BaKAuF6 (C2) | SevenNet-0 (machine-learned potential) | lowest zone-centre optic mode frequency (negative when imaginary) -36.79 cm⁻¹
cubic CuI(110)/CdSnP₂(110) junction | r²SCAN+rVV10 (remark: not checked against measurements) | VBO (film − the substrate) 0.60 eV | CBO (film − the substrate) 1.30 eV
K₂Cd(O₂)(SeO₄)₂ (P1̄) | HSE06 | max. abs. magnetic moment per O atom (within atomic spheres) 0.56 Bohr magnetons
Al₂B₅N₇ (R3m) | DD-PBE0 | calculated largest gap near EF 4.796 eV | calculated occupied-unoccupied gap 4.796 eV